Computed values

- ScHfP2 in R-3m: DFT-r2SCAN formation energy per atom -1.59 eV atom⁻¹
- Rb$_{2}$KAg$_{3}$Sb$_{2}$ in R-3m, No. 166: DFT-PBEsol formation energy per atom -0.29 eV atom⁻¹
- Zr$_{2}$PdNiCu$_{2}$In$_{2}$ in P-4m2, No. 115: DFT-PBEsol formation energy per atom -0.45 eV atom⁻¹
- TiTa$_{3}$Ir$_{4}$ in P4/mmm, No. 123: DFT-r2SCAN formation energy per atom -0.72 eV atom⁻¹
- CaAg$_{3}$Ga$_{2}$ in Cmmm, No. 65: optB88-vdW (remark: doubtful: it includes the strain energy of another functional's geometry) formation energy per atom -0.25 eV atom⁻¹
- HfNb$_{3}$P$_{2}$ in I4mm, No. 107: DFT-HSE06 (remark: doubtful: it includes the strain energy of another functional's geometry) formation energy per atom -0.93 eV atom⁻¹
- K$_{2}$YScTe$_{8}$ in P422, No. 89: DFT-PBEsol formation energy per atom -0.89 eV atom⁻¹
- ZnAlSbSe in R3m: DFT-HSE06 formation energy per atom -0.56 eV atom⁻¹
- La2Au2Ge3 in Cmcm: DFT-r2SCAN formation energy per atom -0.78 eV atom⁻¹
- Th$_{2}$FeB$_{10}$ in Pbam, No. 55: DFT-r2SCAN formation energy per atom -0.61 eV atom⁻¹
- KEuPSe$_{4}$ in Pnma, No. 62: r2SCAN+rVV10 formation energy per atom -1.15 eV atom⁻¹
- Ca$_{3}$AsClBr$_{2}$ in P4/mmm, No. 123: DFT-r2SCAN formation energy per atom -2.19 eV atom⁻¹
- Li$_{2}$AgTaTe$_{4}$ in P-42m, No. 111: DFT-r2SCAN formation energy per atom -0.60 eV atom⁻¹
- Ni$_{7}$Ir$_{2}$Cu$_{2}$ in P-1, No. 2: DFT-r2SCAN formation energy per atom 0.04 eV atom⁻¹
- WBrCl$_{3}$ in P-1, No. 2: r2SCAN+U+rVV10 formation energy per atom -0.86 eV atom⁻¹
- Ba$_{2}$Al$_{2}$As$_{3}$ in C2/m, No. 12: r2SCAN+rVV10 formation energy per atom -0.96 eV atom⁻¹